Simulation summary

* AlGeTe3 (P-31m), 600 K: r²SCAN+rVV10 median speed (heat carriers along the worst direction) 1.3 km/s, median lifetime (heat carriers along the worst direction) 27 ps
* AlSSi (R-3m), 300 K: r²SCAN+rVV10 median speed (heat carriers along the worst direction) 1.9 km/s, median lifetime (heat carriers along the worst direction) 75 ps